DFT results

Q: What does r²SCAN give for RbIn4 (I4/mmm)?
A: The volume of the conventional unit cell is 309.7 Å³, the number of formula units Z is 2 and the volume per atom is 30.97 Å³.

Q: What does r²SCAN give for tetragonal Ni2Pd2Ag4Fe11Mn (I4mm)?
A: The unit-cell volume is 542.0 Å³ and the number of atoms in the cell is 40.

Task: estimate the MACE-MPA-0+D3(BJ) (machine-learned potential) result for trigonal Zr2Hf3S3Se7 (P3m1).
Answer: volume of the unit cell 352.7 Å³ and number of atoms in the cell 15

Task: estimate the r²SCAN result for orthorhombic NaAs (P212121).
Answer: conventional cell volume 385.6 Å³ and number of atoms in the cell 16